Computed values

| compound | space group | theory | bulk modulus divided by modulus of rigidity | compressional wave velocity [km/s] | transverse sound velocity [km/s] | average sound speed v_avg [km/s] | Debye characteristic temperature [K] | minimum lattice thermal conductivity [W m⁻¹ K⁻¹] |
|---|---|---|---|---|---|---|---|---|
| ZnBeTe2 | Pmn21 | r²SCAN+rVV10 | 1.72 | 4.28 | 2.45 | 2.72 | 276 | 0.59 |